First-principles data

Task: estimate the PBEsol result for A15 molybdenum.
Answer: DOS within ~0.2 eV of E$_F$ 0.571 states/eV per atom, Voigt–Reuss–Hill shear modulus 104.0 GPa, Young's modulus (Voigt–Reuss–Hill average) 277.1 GPa, C$_{11}$ 517.1 GPa, C$_{12}$ 153.3 GPa and C$_{44}$ 70.24 GPa
When Mo (Im-3m) is measured, the Young's modulus is 324 GPa (wire). When Mo (bcc, Im-3m) is measured, the shear modulus is 121 GPa.